Simulation summary

hexagonal LiFe<sub>6</sub>Zn<sub>2</sub>Ge<sub>4</sub> (lithium iron zinc germanide) (P6/mmm, no. 191) by r2SCAN -> volume of the unit cell (13 atoms) 180.6 Å³
monoclinic BiPbAlGaMgLi (Pm, no. 6) by r2SCAN -> unit cell volume 1732 Å³, number of atoms in the cell 72
Zr4PtSi4 (C2/m) by r2SCAN -> conventional cell volume (Z = 2) 310.7 Å³
LiMn2I6 (P-31m) by r2SCAN+U+rVV10 -> unit-cell volume 295.6 Å³, number of atoms in the cell 9
cubic Al<sub>4</sub>AsN<sub>3</sub> (P-43m, no. 215) by MACE-MPA-0 (machine-learned potential) -> unit cell volume 103.3 Å³, number of formula units Z 1
cubic ThRh<sub>3</sub> intermetallic (Pm-3m, no. 221) by r2SCAN -> cell volume (4 atoms) 69.06 Å³
trigonal InScN<sub>2</sub> (indium scandium nitride) (P3m1, no. 156) by PBEsol -> unit cell volume 59.13 Å³, number of formula units Z 1
Ba3YWAs5 (P-1) by r2SCAN -> conventional cell volume 628.2 Å³, number of atoms in the cell 20